First-principles data

crystal  symmetry  functional  unit-cell volume [Å³]  number of atoms in the cell
O16Sb5Ta3  P1  r2SCAN  326.6  24